Simulation summary

crystal & symmetry & method & remark & result \\
\hline
HfMoSe2Te2 & P2/m & PBEsol & doubtful: it relaxed to a cell whose proportions differ from the given one's by over 8% & conventional cell volume (6 atoms) 141.8 Å³ \\
V & Im-3m & PBEsol & - & conventional cell volume 26.14 Å³; number of atoms in the cell 2 \\
K2Na2OBr2 & I4/mmm & PBEsol & - & conventional cell volume 387.9 Å³; number of atoms in the cell 14 \\
Co1 Pb1 Th1 & P-62m & PBEsol & - & conventional cell volume (Z = 3) 191.4 Å³ \\
Fe1 Pd1 & P6_3/mmc & EAM (force field) & - & conventional cell volume (4 atoms) 53.24 Å³ \\
Sn3Ge4C & R3m & PBEsol & - & conventional cell volume (hexagonal axes, 24 atoms) 565.4 Å³; volume per atom 23.56 Å³ \\
Ge4 Mo1 Ta1 Ti4 Zr2 & I4mm & r2SCAN & - & conventional cell volume 404.6 Å³; number of formula units Z 2; volume per atom 16.86 Å³ \\
Au1 Hf1 Pd1 & P4/nmm & r2SCAN & - & conventional cell volume 105.4 Å³; number of atoms in the cell 6; volume per atom 17.57 Å³ \\
TbOs2Si2 & I4/mmm & PBE & - & conventional cell volume (10 atoms) 169.2 Å³ \\
α-PbO2-type SnO2 & Pbcn & PBE & - & conventional cell volume (12 atoms) 148.5 Å³ \\
C1 N2 Zr3 & P-62m & r2SCAN+D3(BJ)-ATM & - & conventional cell volume (Z = 1) 75.73 Å³ \\
Li2FeCoO4 & R-3m & PET-OMat-S (machine-learned potential) & - & conventional cell volume (hexagonal axes) 201.5 Å³; number of atoms in the cell 24; volume per atom 8.396 Å³ \\
As16 Cd4 Co1 In7 Sn4 & I-4 & r2SCAN+rVV10 & - & conventional cell volume 1753 Å³; number of formula units Z 2; volume per atom 27.39 Å³ \\
Ca2Mg3Pd2 & C2/m & PBEsol & - & conventional cell volume 311.6 Å³; number of formula units Z 2; volume per atom 22.26 Å³ \\
K1 O3 P1 & Pnma & r2SCAN & - & conventional cell volume (20 atoms) 322.6 Å³ \\
Ca1 O6 Ta2 & Pm-3 & HSE06 & - & conventional cell volume (Z = 4) 470.5 Å³ \\
Co2 Pt1 & I4_1/amd & PET-OMat-S (machine-learned potential) & - & conventional cell volume 301.7 Å³; number of atoms in the cell 24 \\
Ca2 Mg1 O3 & Immm & r2SCAN & - & conventional cell volume 155.2 Å³; number of atoms in the cell 12; volume per atom 12.93 Å³ \\
TiRu2Ni3Al4 & P4mm & PBEsol & - & conventional cell volume 126.4 Å³; number of atoms in the cell 10 \\
O1 Sc1 Zn1 & P3 & r2SCAN & - & conventional cell volume (72 atoms) 1002 Å³ \\
Ge5 Pb1 Si2 & Pmm2 & r2SCAN & - & conventional cell volume (8 atoms) 191.8 Å³ \\
Al2 Se4 Te1 & I4/m & r2SCAN+rVV10 & - & conventional cell volume 361.9 Å³; number of formula units Z 2 \\
Ag1 Al12 Cu1 Ir2 & P3m1 & PET-MAD-S 1.6 (machine-learned potential) & - & conventional cell volume 253.2 Å³; number of atoms in the cell 16; volume per atom 15.83 Å³ \\
Br1 N1 Th1 & P4/nmm & HSE06+D3 & - & conventional cell volume 120.9 Å³; number of formula units Z 2 \\
Mg4 S1 Se2 Te1 & R3m & HSE06 & - & conventional cell volume (hexagonal axes) 650.2 Å³; number of formula units Z 3; volume per atom 27.09 Å³ \\
Al2 Ga1 Sb3 & Cmc2_1 & PBEsol & - & conventional cell volume (24 atoms) 694.7 Å³ \\
Au1 Zn1 & R-3m & vdW-DF-cx & - & conventional cell volume (hexagonal axes, Z = 3) 95.77 Å³ \\
Br2 F1 Nd1 & P6_3/mmc & r2SCAN+rVV10 & - & conventional cell volume 204.4 Å³; number of formula units Z 2 \\
NiPdPt6Ge4 & Pm & r2SCAN+rVV10 & - & conventional cell volume 181.4 Å³; number of atoms in the cell 12 \\
Al2 Cd1 & I4/mmm & PBE & - & conventional cell volume (Z = 2) 113.5 Å³ \\
Nb2RuN & P-6m2 & r2SCAN+rVV10 & - & conventional cell volume (Z = 1) 53.75 Å³ \\
Ga1 In2 N3 & P-3m1 & PBEsol & - & conventional cell volume 69.08 Å³; number of atoms in the cell 6; volume per atom 11.51 Å³ \\